Simulation summary

compound	space group	system	theory	remark	result
TiO	No. 189	-	r²SCAN	-	shear elastic modulus 145 GPa; modulus of elasticity 360 GPa
HfVO4	No. 13	-	r2SCAN+U	-	stiffness coefficient c46 -0.1 GPa
ScNbSi2	No. 11	-	r²SCAN	-	magnetic moment 0.00 μB/atom
antiperovskite Mg3BiN	-	-	r2SCAN with HSE06 band edges	-	p-type doping limit above the VBM -0.07 eV; E_C − E_F at the n-type dopability limit -0.33 eV
V3Ru4Cu	No. 166	-	r²SCAN	-	plasma energy ħω_p 2.40 eV; v_F,rms 3.24 ×10⁵ m/s; ρ·λ 30.8 ×10⁻¹⁶ Ω m²; ω_p,min 2.40 eV; highest plasma frequency ω_p in any direction 2.41 eV; ρ_0λ along the best axis 29.1 ×10⁻¹⁶ Ω m²
IrB	P-6m2	-	r²SCAN	elastically unstable	stiffness coefficient c11 322 GPa; stiffness coefficient c12 373 GPa; stiffness coefficient c13 196 GPa; stiffness coefficient c33 812 GPa; stiffness coefficient c44 126 GPa
BaRhGe	No. 129	-	r2SCAN+rVV10	-	volume-specific absorption cross-section σ_abs/V of a small sphere in H₂O (400–700 nm) 20 μm²/μm³; volume-specific absorption cross-section σ_abs/V of a small sphere in H₂O (700–1350 nm) 6.7 μm²/μm³
CuBSSe	Cc	+1.6% biaxial strain in the (100) plane, other dimensions held	GGA-PBEsol	-	hole effective mass (harmonic mean over directions) 0.364 m_e; median energy of optical excitations 4.729 eV; ΔE vs. the undeformed cell 6.228 meV/atom; avg. in-plane stress (+ = tension) 4.098 GPa
Cu2O(110) [Pn-3m] on InGaSb2(001) [P-4m2] [zincblende (100)]	-	-	r2SCAN+rVV10	-	shortest interfacial contact distance 2.21 Å
HfNi2Ga5	No. 139	-	r²SCAN	-	450 nm reflectance 52 %; 550 nm reflectance 55 %; 633 nm reflectance 58 %; 650 nm reflectance 59 %
HfZrO4	Pc	Sr on Hf's site next to Ta on Hf's site, an ordered alloy	PBE0	the host may rearrange around Sr_Hf–Ta_Hf(+1)	complex binding energy (Sr(Hf)⁰ + Ta(Hf)⁺ -> (Sr(Hf)–Ta(Hf))⁺, positive if bound) 0.26 eV
amorphous Si-Mg-Ti-O (cation ratio Si:Mg:Ti = 62:31:7)	-	-	a learned potential	-	density 2.492 g/cm^3; number density 72.965 atoms/nm³; average cation coordination number 4.259